First-principles data

Within r²SCAN+rVV10, cubic calcium fluoride is found to have a ρ<sub>calc</sub> of 3.26 g/cm^3, a formation energy with respect to competing phases of -1385 meV/atom and an E<sub>coh</sub> per atom of 5.62 eV atom⁻¹. Experimentally, CaF2 (Fm-3m) has a density of 3.18 g/cm³ (natural) and a cohesive energy of 1548 kJ/mol (298 K, enthalpy of atomization at 25 C).